tetragonal CaIn2P3Rb in P4_2/mmc by r2SCAN => cell volume V 422.7 Å³, number of atoms in the cell 14
tetragonal BF4Li in I-4 by r2SCAN+rVV10 => cell volume V (12 atoms) 158.6 Å³
orthorhombic BaCu8O16Sr3 in Pmmm by r2SCAN => cell volume V 401.8 Å³, number of formula units Z 1
BaSr2O3 in C2/m by MACE-MPA-0 (machine-learned potential) => cell volume V (Z = 4) 454.7 Å³
tetragonal BaGe2PtSn in I4mm by BEEF-vdW => cell volume V 245.4 Å³, number of atoms in the cell 10
cubic double perovskite O6ScSr2Ta by PBEsol => cell volume V (40 atoms) 527.1 Å³
monoclinic BaF7TiV in Cc by r2SCAN => cell volume V (40 atoms) 541.2 Å³
tetragonal Cr2MnNi9 in P4/mmm by r2SCAN => cell volume V 132.6 Å³, number of formula units Z 1
hexagonal AuMn5 in P-62m by SevenNet-l3i5 (machine-learned potential) => cell volume V (6 atoms) 90.24 Å³
Sr2PdPtH8 in C2/m by MACE-MPA-0 (machine-learned potential) => cell volume V (24 atoms) 303.9 Å³, volume per atom 12.66 Å³
Sb2AsO2 in C2/m by rev-vdW-DF2 => cell volume V 398.3 Å³, number of atoms in the cell 20, volume per atom 19.92 Å³
tetragonal CoNi12Pt3 in P4/mmm by PBEsol => cell volume V (16 atoms) 181.6 Å³, volume per atom 11.35 Å³
rock-salt InN in Fm-3m by rev-vdW-DF2 => cell volume V 105.0 Å³, number of formula units Z 4
AuCu3-type In3Y by r2SCAN => cell volume V (4 atoms) 98.40 Å³, volume per atom 24.60 Å³
trigonal CaCuF6Mn in P-31c by PBE+U => cell volume V (Z = 2) 250.6 Å³, volume per atom 13.92 Å³
tetragonal AlBiK in I4_1/amd by r2SCAN => cell volume V 1930 Å³, number of atoms in the cell 48, volume per atom 40.21 Å³